Computed values

We ran MACE-MPA-0+D3(BJ) (machine-learned potential) on Cd5Hg7S12 (No. 6) and found that its volume of the unit cell (24 atoms) is 618.4 Å³. We ran LDA on Zr3Ti3NiAl2 (Amm2) and found that its volume of the unit cell is 311.8 Å³ and its number of formula units Z is 2. We ran PBEsol on BaLaPd2As2 (P-3m1) and found that its volume of the unit cell is 140.9 Å³, its number of atoms in the cell is 6 and its volume per atom is 23.49 Å³. We ran PBEsol on potassium tritelluride (No. 62) and found that its volume of the unit cell (Z = 4) is 730.1 Å³. When Hf2S4Se4TaV (No. 12) is calculated with r2SCAN+rVV10, the volume of the unit cell is 536.3 Å³ and the number of formula units Z is 2. When CoFe3NiPt5 (No. 6) is calculated with EAM (force field), the volume of the unit cell is 128.0 Å³ and the number of formula units Z is 1. We ran PET-OMat-S (machine-learned potential) on ordered Ba0.5Sr0.5HfO3 (No. 123) and found that its volume of the unit cell (10 atoms) is 145.0 Å³. When Ir3SrTi2 (No. 123) is calculated with vdW-DF3-opt2, the volume of the unit cell is 103.2 Å³ and the number of atoms in the cell is 6. When bcc indium is calculated with r2SCAN+D3(BJ), the volume of the unit cell (2 atoms) is 51.91 Å³. We ran PBEsol on AlRu2Ta (No. 123) and found that its volume of the unit cell (4 atoms) is 57.35 Å³. When CdCs2Np2Se6 (No. 12) is calculated with r2SCAN+rVV10, the volume of the unit cell (Z = 2) is 754.8 Å³. When BIn6 (No. 1) is calculated with r2SCAN, the volume of the unit cell (77 atoms) is 1984 Å³.